r2SCAN run on GaThN in No. 63 finished: unit cell volume (Z = 4) = 250.9 Å³
PBE run on lanthanum chromate(V) in No. 141 finished: unit cell volume = 367.0 Å³, number of formula units Z = 4
HSE06 run on M-type lutetium tantalate in No. 15 finished: unit cell volume = 285.4 Å³, number of formula units Z = 4
r2SCAN run on Nb3Mo3AlSn in R3 finished: unit cell volume (hexagonal axes, 24 atoms) = 405.8 Å³
rev-vdW-DF2 run on TaPt2Ni in No. 139 finished: unit cell volume = 116.7 Å³, number of atoms in the cell = 8
PBEsol run on Sc2TiZn3 in No. 123 finished: unit cell volume = 101.4 Å³, number of formula units Z = 1
r2SCAN run on Sc2Ti6WN9 in No. 1 finished: unit cell volume = 534.6 Å³, number of atoms in the cell = 54
r2SCAN run on In2Ga3Sb5 in No. 160 finished: unit cell volume (hexagonal axes) = 942.5 Å³, number of atoms in the cell = 30
PBEsol run on Y3TiAl2O9 in No. 164 finished: unit cell volume = 156.2 Å³, number of atoms in the cell = 15, volume per atom = 10.41 Å³
Stillinger-Weber (force field) run on Zn5S3Se2 in No. 44 finished: unit cell volume = 424.4 Å³, number of formula units Z = 2
PBE run on CuGaOTe in P3m1 finished: unit cell volume = 78.44 Å³, number of atoms in the cell = 4, volume per atom = 19.61 Å³
r2SCAN run on Ni4Au in No. 12 finished: unit cell volume = 122.7 Å³, number of formula units Z = 2
r²SCAN+D3(BJ) run on Zr3PtS4Se2Te2 in P1 finished: unit cell volume = 296.4 Å³, number of atoms in the cell = 12
PET-OMat-S (machine-learned potential) run on Nb4B2SnGe in No. 187 finished: unit cell volume = 127.1 Å³, number of formula units Z = 1
PET-OMAD-S (machine-learned potential) run on CsCl-type YTl in Pm-3m finished: unit cell volume = 52.04 Å³, number of atoms in the cell = 2, volume per atom = 26.02 Å³
PBE+D3(BJ) run on Ga2SiTe in No. 156 finished: unit cell volume (4 atoms) = 103.3 Å³